DFT results

compound & symmetry & functional & remark & result \\
\hline
Al2O3 & R3m & r2SCAN & - & volume of the conventional unit cell (hexagonal axes, 15 atoms) 135.4 Å³ \\
ordered Ge0.125Si0.875 & Pm & GFN1-xTB (tight binding) & - & unit cell volume (8 atoms) 178.4 Å³; volume per atom 22.30 Å³ \\
Ge3Si3N8 & R3 & PBEsol & - & unit cell volume (hexagonal axes) 438.5 Å³; number of formula units Z 3 \\
Zn4MgS5 & R3m & PBE & - & unit cell volume (hexagonal axes) 622.4 Å³; number of formula units Z 3; volume per atom 20.75 Å³ \\
PbCu7W8O32 & P1 & r²SCAN+U & - & conventional cell volume 558.7 Å³; number of formula units Z 1; volume per atom 11.64 Å³ \\
Au3MnTe4 & P-43m & r²SCAN+rVV10 & - & unit cell volume (8 atoms) 212.2 Å³ \\
PtIrNi3Re3 & P-6m2 & r2SCAN & - & conventional cell volume (Z = 1) 106.0 Å³ \\
As4S4TeSe & Imm2 & LDA & doubtful: it relaxed to a cell whose proportions differ from the given one's by over 8% & volume of the unit cell 469.8 Å³; number of formula units Z 2; volume per atom 23.49 Å³ \\
VCrLaCaO6 & Pc & r²SCAN+U & - & cell volume V 226.2 Å³; number of atoms in the cell 20 \\
Sn2InSb3 & Cmcm & PET-OMat-S (machine-learned potential) & - & unit cell volume 702.2 Å³; number of atoms in the cell 24; volume per atom 29.26 Å³ \\
TiH3 & P63/mmc & r2SCAN & - & volume of the unit cell 47.92 Å³; number of atoms in the cell 8 \\
NiCo3Fe4 & Cmmm & PET-OMat-S (machine-learned potential) & - & cell volume 183.6 Å³; number of formula units Z 2 \\
Y4OS3 & Cmmm & MACE-MPA-0 (machine-learned potential) & - & cell volume (Z = 2) 312.6 Å³ \\
GaAl4PAs4 & R3m & BEEF-vdW & - & unit cell volume (hexagonal axes) 694.6 Å³; number of formula units Z 3 \\
Sr2AgGa3 & Pmm2 & optB88-vdW & doubtful: it relaxed to a cell whose proportions differ from the given one's by over 8% & unit cell volume 157.3 Å³; number of formula units Z 1 \\
GeSi2C2Sn & P3m1 & rev-vdW-DF2 & - & cell volume V 182.1 Å³; number of formula units Z 2 \\